DFT results

- Ru3RhGa4 (Pmmm): r²SCAN volume per atom 13.5 Å³ per atom
- BaZn3 (P63/mmc): r²SCAN perceptual lightness L* 80, a* value -4, b* value -4, chroma C* 6
- Pt2MgCaP2 (Pmc2_1, #26): r²SCAN unscreened free-carrier plasma energy ħω_p 1.88 eV, smallest eigenvalue of the unscreened plasma frequency tensor 1.36 eV, lowest plasmon energy 14.90 eV, threshold photon energy ħω_ib for interband absorption 0.38 eV, solar absorptivity of the opaque material 59 %, luminous transmittance of a 10 nm thick film 25 %
- WSeS (P-3m1), Nb on W's site, in the growth that favours it most: r2SCAN+rVV10 with HSE06 band edges formation energy in the 0 charge state with the Fermi level at the valence band maximum 0.34 eV, formation energy in the -1 charge state with the Fermi level at the valence band maximum 0.43 eV
- Pb4O8SH2 (P-1, #2): r2SCAN+rVV10 and r2SCAN centre of the most intense infrared absorption band 1027 1/cm, maximum IR mode intensity 1271 km/mol, infrared intensity sum 9758 km/mol, highest infrared-active longitudinal optical mode frequency 3766 1/cm
- Al2Sc5 (R-3m, #166): r²SCAN product of resistivity and electron mean free path along the least favourable axis 37.6 ×10⁻¹⁶ Ω m²
- yttrium orthoferrite (100)/ceria(110) interface: r2SCAN+rVV10 with HSE06 band edges VBO (YFeO3 − CeO2) -0.373 eV, CBO (YFeO3 − CeO2) -0.220 eV
- tetragonal WBaO4, W-site Ag, on 1 of 8 sublattice sites: r²SCAN total magnetization of the cell 3 μB, maximum spin magnetic moment on a single atom 0.616 μB
- Ba2BiNbO6 (R-3): r²SCAN Ba-site Vzz 4.69 ×10²¹ V/m², EFG asymmetry parameter η at the Ba site 0.00, magnitude of e²qQ/h at the Ba site 26.7 MHz, highest Ba NQR frequency 13.4 MHz, Bi-site Vzz 0.62 ×10²¹ V/m², EFG asymmetry parameter η at the Bi site 0.00
- NbHTeS (R3m, #160): r2SCAN+rVV10 shifted to the HSE06 gap refractive index perpendicular to the c axis at 589 nm 4.28, n (E ∥ c, λ = 589 nm) 3.62
- Sr2ScPt4Al3 (P-4m2): r²SCAN optical dielectric constant (real part, 633 nm) -8.8, ε2 at 633 nm 13
- CuFeAsO6 (C2/c): r2SCAN+U splitting between the top valence band and the next same-spin band 0.08 eV